Simulation summary

Q: What does r2SCAN meta-GGA give for AlAu6Ag5 (space group Cmmm)?
A: The Ag 4d orbital occupancy per atom is 9.9, the occupied Ag 4d band center relative to the Fermi level is -4.73 eV, the Au 5d orbital occupancy per atom is 9.7, the occupied Au 5d band center relative to the Fermi level is -4.60 eV, the Al 3p orbital occupancy per atom is 2.5 and the occupied Al 3p band center relative to the Fermi level is -4.35 eV.

Q: What does r2SCAN meta-GGA give for a (010) slab of Ba6PN2 (space group C2/m) (film thickness 6.2 Å)?
A: The vacuum work function is 2.36 eV.

Task: estimate the GFN1-xTB (tight binding) result for CuAg7 (space group C2/m).
Answer: volume per atom 18.3 Å³ per atom

Task: estimate the r²SCAN+U+rVV10 result for NiMgCs2Br6 (space group R-3m).
Answer: net magnetic moment μ 0.00 μB per atom